DFT results

Task: estimate the r²SCAN, harmonic result for LaAu2Si2 [I4/mmm, #139] (element: Au).
Answer: one-dimensional root-mean-square displacement of gold at 298 K from r2SCAN 0.102 Å